First-principles data

* Ca4CuIn3 [P4/mmm]: r2SCAN shortest Ca–Cu bond length 3.13 Å, shortest Ca–In bond length 3.31 Å
* Ga$_{3}$Ru$_{2}$Sr$_{2}$ [C2/m, No. 12]: r2SCAN shortest Ru–Ga bond length 2.50 Å, shortest Sr–Ru bond length 3.04 Å
* Rh$_{4}$Ni$_{2}$Zr$_{2}$B [I4/mmm, No. 139]: r2SCAN shortest Ni–B bond length 1.97 Å, shortest Rh–B bond length 2.06 Å, shortest Zr–Rh bond length 2.77 Å
* MgHg3Te4 [Pmn21]: r2SCAN+rVV10 shortest Mg–Te bond length 2.78 Å, shortest Hg–Te bond length 2.82 Å
* AuPd$_{3}$Am$_{4}$ [Pmm2, No. 25]: r2SCAN shortest Pd–Au bond length 2.83 Å, minimum Pd–Pd interatomic distance 2.83 Å, shortest Am–Pd bond length 3.02 Å
* Nb$_{2}$TaSe$_{4}$ [C2/m, No. 12]: r2SCAN shortest Nb–Se bond length 2.57 Å, shortest Ta–Se bond length 2.59 Å
* La$_{3}$Ba$_{5}$Se$_{8}$ [R$\bar{3}$m, No. 166]: r2SCAN+rVV10 shortest La–Se bond length 3.08 Å, shortest Ba–Se bond length 3.19 Å
* K3Np2ZrS6 [C2/m]: r2SCAN+rVV10 shortest Zr–S bond length 2.63 Å, shortest Np–S bond length 2.79 Å, shortest K–S bond length 3.11 Å
* SnRb$_{2}$F$_{6}$ [P$\bar{3}$m1, No. 164]: r2SCAN shortest Sn–F bond length 1.98 Å, shortest Rb–F bond length 2.92 Å
* Al$_{3}$MoNb$_{12}$ [Pmmm, No. 47]: r2SCAN minimum Nb–Nb interatomic distance 2.52 Å, shortest Nb–Mo bond length 2.88 Å, shortest Nb–Al bond length 2.89 Å
* Al$_{2}$Ni$_{9}$Cr [P4/mmm, No. 123]: r2SCAN shortest Cr–Ni bond length 2.48 Å, shortest Ni–Al bond length 2.48 Å, minimum Ni–Ni interatomic distance 2.48 Å
* Fr3Cu2Cl8 [C2/m]: r2SCAN+rVV10 shortest Cu–Cl bond length 2.19 Å, shortest Fr–Cl bond length 3.53 Å
* Rb3CeHo2S6 [C2/m]: r2SCAN+rVV10 shortest Ho–S bond length 2.76 Å, shortest Ce–S bond length 2.85 Å, shortest Rb–S bond length 3.26 Å
* AuPt$_{4}$La$_{2}$Sb$_{3}$ [P$\bar{4}$m2, No. 115]: r2SCAN shortest Pt–Sb bond length 2.56 Å, shortest Pt–Au bond length 2.67 Å, shortest La–Pt bond length 3.47 Å
* PbTlPdBa [Cmc2$_{1}$, No. 36]: r2SCAN shortest Pd–Pb bond length 2.88 Å, shortest Pd–Tl bond length 2.91 Å, shortest Ba–Pd bond length 3.35 Å
* Zn$_{5}$Ba [Cmcm, No. 63]: r2SCAN minimum Zn–Zn interatomic distance 2.56 Å, shortest Ba–Zn bond length 3.38 Å
* Fe$_{2}$Cl$_{13}$ [P$\bar{1}$, No. 2]: r2SCAN+U+rVV10 minimum Cl–Cl interatomic distance 1.99 Å, shortest Fe–Cl bond length 2.14 Å
* GaIn$_{2}$Ag$_{3}$Se$_{6}$ [C2, No. 5]: r2SCAN+rVV10 shortest Ga–Se bond length 2.42 Å, shortest In–Se bond length 2.58 Å, shortest Ag–Se bond length 2.62 Å
* In2ScCsI6 [R3, rhombohedral]: r2SCAN+rVV10 shortest Sc–I bond length 2.87 Å, shortest In–I bond length 3.27 Å, shortest Cs–I bond length 3.78 Å
* Ir$_{5}$Mn [P2/m, No. 10]: r2SCAN minimum Ir–Ir interatomic distance 2.69 Å, shortest Mn–Ir bond length 2.69 Å
* GaInZn$_{3}$O$_{6}$ [R3m, No. 160]: r2SCAN shortest Ga–O bond length 1.90 Å, shortest Zn–O bond length 1.95 Å, shortest In–O bond length 2.18 Å
* Rh$_{2}$TaYSb$_{2}$ [Pmn2$_{1}$, No. 31]: r2SCAN shortest Ta–Rh bond length 2.48 Å, shortest Rh–Sb bond length 2.62 Å, shortest Y–Rh bond length 2.81 Å
* RbBiS2 [R-3m]: r2SCAN+rVV10 shortest Bi–S bond length 2.85 Å, shortest Rb–S bond length 3.30 Å
* HoOs2 [P63/mmc]: r2SCAN minimum Os–Os interatomic distance 2.55 Å, shortest Ho–Os bond length 3.09 Å
* Ga$_{4}$Pd [P$\bar{4}$2$_{1}$c, No. 114]: r2SCAN shortest Pd–Ga bond length 2.60 Å
* BaPb4Cl10 [R-3m]: r2SCAN+rVV10 shortest Pb–Cl bond length 2.97 Å, shortest Ba–Cl bond length 3.10 Å
* C$_{21}$H$_{15}$NO$_{3}$ [P$\bar{1}$, No. 2]: r2SCAN+rVV10 shortest H–O bond length 1.00 Å, shortest C–H bond length 1.08 Å, shortest C–O bond length 1.24 Å, shortest C–N bond length 1.34 Å, minimum C–C interatomic distance 1.37 Å
* CuLaSi [Immm, No. 71]: r2SCAN shortest Cu–Si bond length 2.40 Å, shortest La–Cu bond length 3.18 Å
* C$_{3}$H$_{5}$N$_{9}$O$_{4}$ [P2$_{1}$/m, No. 11]: r2SCAN+rVV10 shortest H–O bond length 0.97 Å, shortest H–N bond length 1.02 Å, shortest O–N bond length 1.24 Å, minimum N–N interatomic distance 1.29 Å, shortest C–N bond length 1.30 Å
* C$_{6}$H$_{13}$N$_{15}$O$_{5}$ [P$\bar{1}$, No. 2]: r2SCAN+rVV10 shortest H–O bond length 0.97 Å, shortest H–N bond length 1.01 Å, shortest C–H bond length 1.09 Å, shortest O–N bond length 1.24 Å, shortest C–N bond length 1.31 Å, minimum N–N interatomic distance 1.31 Å
* AuRb$_{5}$O [C2/c, No. 15]: r2SCAN shortest Rb–O bond length 2.72 Å, shortest Rb–Au bond length 3.51 Å
* Ca$_{3}$TeO$_{6}$ [R$\bar{3}$, No. 148]: r2SCAN shortest Te–O bond length 1.93 Å, shortest Ca–O bond length 2.30 Å